Calculated properties

Compound  Space group  Functional  Result
Rb$_2$PuO$_4$  I4/mmm, no. 139  r2SCAN+U  energy above hull (E$_{hull}$) 0.0 meV atom⁻¹; ρ 6.10 g/cm³
UNi4Sn  F-43m  r2SCAN  average net Bader charge per U atom 1.28 e; average net Bader charge per Ni atom -0.35 e; average net Bader charge per Sn atom 0.13 e